First-principles data

HISS predicts that InBNAs in R3m (strained +3% in shear between [1-100] and [0001]) (remark: doubtful) has a calculated band gap of 0.5 eV.